Computed values

DFT-r2SCAN run on Si2O(SO4)3 (No. 167) finished: unit cell volume (hexagonal axes, 108 atoms) = 1751 Å³
DFT-PBEsol run on V4Zn5 (I4/mmm) finished: unit cell volume (18 atoms) = 239.5 Å³
DFT-PBEsol run on TaMo2SiC4 (No. 156) finished: unit cell volume (8 atoms) = 98.47 Å³
rSCAN run on cubic TaC finished: unit cell volume = 88.57 Å³, number of atoms in the cell = 8
DFT-r2SCAN run on Ta4AlC3 (P63/mmc) finished: unit cell volume (Z = 2) = 204.5 Å³, volume per atom = 12.78 Å³
r2SCAN+D3(BJ) run on AsCl5 (No. 14) finished: unit cell volume (48 atoms) = 1276 Å³
DFT-PBEsol run on iron aluminum germanide (Fe6AlGe2) (No. 189) finished: unit cell volume = 106.3 Å³, number of formula units Z = 1, volume per atom = 11.81 Å³
SevenNet-l3i5 (machine-learned potential) run on Ga4Sb3As (No. 25) finished: unit cell volume = 223.2 Å³, number of formula units Z = 1
PET-OMat-S (machine-learned potential) run on TiCo6Ge6 (P6/mmm) finished: unit cell volume (Z = 1) = 168.7 Å³
DFT-PBEsol run on intermetallic La3ScAl5Ga6 (No. 22) finished: unit cell volume (Z = 4) = 1224 Å³
DFT-PBEsol run on NbNiGe2Si2 (No. 22) finished: unit cell volume (24 atoms) = 347.3 Å³
DFT-PBEsol run on rubidium gold copper oxide (Rb6AuCuO2) (No. 187) finished: unit cell volume (10 atoms) = 333.5 Å³
DFT-r2SCAN run on sodium silver chloride (Na2AgCl) (No. 63) finished: unit cell volume (Z = 4) = 385.3 Å³, volume per atom = 24.08 Å³
DFT-PBEsol run on yttrium aluminum nitride (Y4Al2N) (No. 139) finished: unit cell volume (Z = 2) = 330.0 Å³, volume per atom = 23.57 Å³
HSEsol+SOC run on yttrium gold phosphide (YAu3P) (No. 107) finished: unit cell volume = 187.8 Å³, number of formula units Z = 2
DFT-PBEsol run on NaSnIBr2 (No. 123) finished: unit cell volume = 199.3 Å³, number of atoms in the cell = 5
SevenNet-l3i5 (machine-learned potential) run on SnGe2W3O15 (No. 8) finished: unit cell volume (42 atoms) = 518.5 Å³
DFT-HSE06 run on CsRb2AsO4 (No. 121) finished: unit cell volume (16 atoms) = 359.0 Å³
PBE+D3 run on Be (No. 194) finished: unit cell volume (2 atoms) = 15.14 Å³
DFT-r2SCAN run on La3HfAs5 (P63/mcm) finished: unit cell volume (18 atoms) = 434.3 Å³
DFT-r2SCAN run on hafnium tantalum nitride (HfTa2N4) (No. 63) finished: unit cell volume (28 atoms) = 310.5 Å³
PET-MAD-S 1.6 (machine-learned potential) run on Y2ScInP4 (I-4m2) finished: unit cell volume = 346.3 Å³, number of atoms in the cell = 16
rigid-ion Morse (force field) run on monoclinic Gd2O3 (No. 12) finished: unit cell volume = 443.6 Å³, number of atoms in the cell = 30
DFT-r2SCAN run on Gd2Re2B2C (No. 12) finished: unit cell volume = 216.7 Å³, number of formula units Z = 2, volume per atom = 15.48 Å³